First-principles data

r2SCAN gives SrLa3MgAlO8 (space group Amm2) a CBM effective mass of 0.61 mₑ.